First-principles data

Pb2HgSn3Se6 [C2/m] by DFT (PBEsol) → lowest optical phonon frequency at Γ (imaginary shown as negative) 17.26 cm⁻¹
Al2 Ba3 Mo1 O9 [P-3m1], under an applied pressure of 6 GPa by B3LYP+SOC → lowest optical phonon frequency at Γ (imaginary shown as negative) 76.94 cm⁻¹
wurtzite zinc telluride [P63mc], +3% biaxial strain parallel to (11-20), zero out-of-plane strain by hybrid DFT (HSE06) → lowest optical phonon frequency at Γ (imaginary shown as negative) 46.18 cm⁻¹
Ge1 Sb2 Sc2 Te7 [P-3m1] by DFT-LDA → lowest optical phonon frequency at Γ (imaginary shown as negative) 15.66 cm⁻¹
Al4 Cu1 Ni3 [P4/mmm] by optPBE-vdW → lowest optical phonon frequency at Γ (imaginary shown as negative) 104.2 cm⁻¹
In1 O6 Sr2 Ta1 [Fm-3m], using the Sr2FeTaO6 cell parameters by DFT (PBEsol) → lowest optical phonon frequency at Γ (imaginary shown as negative) -213.6 cm⁻¹
PtNi4 [I4/m] by MEAM (force field) → lowest optical phonon frequency at Γ (imaginary shown as negative) 168.4 cm⁻¹
Cd1 Li9 Mg2 O3 [P-3m1] by MACE-MPA-0 (machine-learned potential) → lowest optical phonon frequency at Γ (imaginary shown as negative) 70.91 cm⁻¹
CsKLi2Se2 [P4mm] by DFT (PBEsol) → lowest optical phonon frequency at Γ (imaginary shown as negative) 66.27 cm⁻¹, one-third of the trace of the high-frequency dielectric tensor 4.315, average lattice thermal conductivity at 300 K 1.440 W/(m·K), κ_ph(300 K) perpendicular to the c axis 1.858 W/(m·K), lattice contribution to the c-axis thermal conductivity at 300 K 0.605 W/(m·K), average κ_L at 300 K (isotopically pure) 1.458 W/(m·K)
niggliite (PtSn) by SG4 → lowest optical phonon frequency at Γ (imaginary shown as negative) 79.73 cm⁻¹
Fr2KAsH2F4 [I4/mmm] by DFT (r2SCAN) → lowest optical phonon frequency at Γ (imaginary shown as negative) -257.4 cm⁻¹, one-third of the trace of the high-frequency dielectric tensor 3.126, direction-averaged n(0) 1.768, linear birefringence (e-ray index minus o-ray index) 0.263
ordered Mg0.5Cd0.5Se0.75Te0.25 [Cm] by DFT (PBEsol) → lowest optical phonon frequency at Γ (imaginary shown as negative) 42.74 cm⁻¹
Al2BAs2Sb [Imm2] by DFT (r2SCAN) → lowest optical phonon frequency at Γ (imaginary shown as negative) 103.7 cm⁻¹, average lattice thermal conductivity at 300 K 66.73 W/(m·K), average κ_L at 300 K (isotopically pure) 68.95 W/(m·K)
Fe2Co [I4/mmm], at 8 GPa by DFT (PBEsol) → lowest optical phonon frequency at Γ (imaginary shown as negative) 260.1 cm⁻¹
Ir1 N1 Ti2 [R-3m] by DFT (PBEsol) → lowest optical phonon frequency at Γ (imaginary shown as negative) 113.3 cm⁻¹, basal-plane resistivity due to electron-phonon scattering at 300 K 19.84 micro-ohm cm, phonon resistivity ρ_ph parallel to c at T = 300 K 57.55 micro-ohm cm, e-ph coupling constant 0.618, electron mean free path λ (300 K) 3.462 nm
Mg2HgSTe2 [Imm2] by DFT (PBEsol) → lowest optical phonon frequency at Γ (imaginary shown as negative) 23.99 cm⁻¹